DFT results

r2SCAN+rVV10 gives KNa2YBr6 (R3) a rigidity modulus of 7 GPa and a modulus of elasticity in tension of 18 GPa.
r2SCAN meta-GGA predicts that NTaZr (P4/nmm) has a rigidity modulus of 108 GPa and a modulus of elasticity in tension of 279 GPa.
r2SCAN meta-GGA predicts that MoNi12Sn3 (P4/mmm) has a rigidity modulus of 87.6 GPa, a modulus of elasticity in tension of 229 GPa, a ν of 0.31, a ρ of 9.75 g cm⁻³, a B of 198 GPa and a Ranganathan–Ostoja-Starzewski anisotropy index of 0.28.
r2SCAN+U predicts that F10Fe3Mn (P1) has a rigidity modulus of 32 GPa and a modulus of elasticity in tension of 83 GPa.
r2SCAN meta-GGA gives CaGaIn (P-6m2) a rigidity modulus of 40.5 GPa, a modulus of elasticity in tension of 95.5 GPa, a ν of 0.18, a ρ of 5.19 g cm⁻³, a B of 48.7 GPa and a Ranganathan–Ostoja-Starzewski anisotropy index of 0.23.
r2SCAN meta-GGA predicts that Ni2Si2Ti (I4/mmm) has a rigidity modulus of 69.7 GPa, a modulus of elasticity in tension of 185 GPa, a ν of 0.33, a ρ of 5.78 g cm⁻³ and a B of 175 GPa.
r2SCAN meta-GGA predicts that Tb2Cu2In (P4/mbm) has a rigidity modulus of 31.9 GPa, a modulus of elasticity in tension of 84.2 GPa, a ν of 0.32, a ρ of 8.84 g cm⁻³, a B of 78.1 GPa and a Ranganathan–Ostoja-Starzewski anisotropy index of 0.36.
r2SCAN meta-GGA predicts that Cu2Ge4O13Sc2 (P2_1/m) has a rigidity modulus of 44.2 GPa, a modulus of elasticity in tension of 114 GPa, a ν of 0.28, a ρ of 4.51 g cm⁻³, a B of 76.7 GPa and a Ranganathan–Ostoja-Starzewski anisotropy index of 1.1.
r2SCAN meta-GGA gives AsFe2Sb3 (Pm) a rigidity modulus of 57.9 GPa, a modulus of elasticity in tension of 140 GPa, a ν of 0.21, a ρ of 7.69 g cm⁻³, a B of 72.2 GPa and a Ranganathan–Ostoja-Starzewski anisotropy index of 1.7.
r2SCAN meta-GGA gives Au2O4Pd (P4/ncc) a rigidity modulus of 43.5 GPa, a modulus of elasticity in tension of 120 GPa, a ν of 0.37, a ρ of 10.4 g cm⁻³, a B of 159 GPa and a Ranganathan–Ostoja-Starzewski anisotropy index of 0.84.
r2SCAN+rVV10 predicts that Mg3Se4Zn (P-43m) has a rigidity modulus of 19.2 GPa, a modulus of elasticity in tension of 51.5 GPa, a ν of 0.34, a ρ of 3.75 g cm⁻³, a B of 54.4 GPa and a Ranganathan–Ostoja-Starzewski anisotropy index of 1.1.
r2SCAN meta-GGA gives IrPt2Rh2 (Immm) a rigidity modulus of 141 GPa, a modulus of elasticity in tension of 364 GPa, a ν of 0.30, a ρ of 18.1 g cm⁻³, a B of 297 GPa and a Ranganathan–Ostoja-Starzewski anisotropy index of 0.26.
r2SCAN+D4 predicts that As2Se2Te (R-3m) has a rigidity modulus of 23 GPa and a modulus of elasticity in tension of 58 GPa.
r2SCAN meta-GGA gives AlLuPt (Pnma) a rigidity modulus of 43.7 GPa, a modulus of elasticity in tension of 118 GPa, a ν of 0.35, a ρ of 11.7 g cm⁻³, a B of 130 GPa and a Ranganathan–Ostoja-Starzewski anisotropy index of 0.94.
r2SCAN meta-GGA predicts that AgPd4Sc (C2/m) has a rigidity modulus of 50.6 GPa, a modulus of elasticity in tension of 136 GPa, a ν of 0.35, a ρ of 10.1 g cm⁻³, a B of 150 GPa and a Ranganathan–Ostoja-Starzewski anisotropy index of 1.1.
r2SCAN meta-GGA gives La3Mg3Ni2 (C2/m) a rigidity modulus of 20.7 GPa, a modulus of elasticity in tension of 53.9 GPa, a ν of 0.30, a ρ of 4.99 g cm⁻³, a B of 45.3 GPa and a Ranganathan–Ostoja-Starzewski anisotropy index of 1.2.